DFT results

When Ag3B2 (space group P-3) is calculated with DFT-r2SCAN, the net moment is 0.00 μB per atom. When Sc5Ru4Cu (space group P4/mmm) is calculated with DFT-r2SCAN, the permittivity at 633 nm (ε1) is 4.8 and the permittivity at 633 nm (ε2) is 11. When VPd3Au2 (space group C2/m) is calculated with DFT-r2SCAN, the sizes of spin moments (with spin-orbit coupling, V) is 1.86 μB. When a (10-10)-oriented Mg5Bi surface (space group R32) (4.8 Å thick) is calculated with DFT-PBEsol, the surface energy is 0.64 J/m². We ran PET-OMat, anharmonic (SCPH), on a structure that the potential relaxed and DFT didn't on fergusonite LuNbO4 (space group C2/c) (temperature: 300) and found that its lowest static frequency in the superlattice at 300 K by SCPH in a learned potential is 54 cm⁻¹, its static frequency of the softest mode that doubles the cell at 300 K by SCPH in a learned potential is 54 cm⁻¹, its anharmonicity σ, with zero-point motion, at 300 K by SCPH in a learned potential is 0.22, its vibrational free energy at 300 K by SCPH in a learned potential is 34.6 meV per atom, its temperature from which it is stable by SCPH in a learned potential is 0.0 K and its anharmonicity σ, without zero-point motion, at 300 K by SCPH in a learned potential is 0.21. We ran DFT-r2SCAN on wurtzite MgO (space group P6_3mc) (300 K) and found that its median free path (heat carriers) is 64 nm, its median speed (heat carriers) is 5.0 km/s and its median lifetime (heat carriers) is 11 ps. We ran DFT-r2SCAN on Sr2NbO4 (space group I4/mmm) and found that its reflectance (450 nm) is 8 %, its reflectance (550 nm) is 7 %, its reflectance (633 nm) is 5 % and its reflectance (650 nm) is 5 %. We ran DFT-HSE06 on TiMoP (space group Pmmn) and found that its theoretical band gap is 0.00 eV.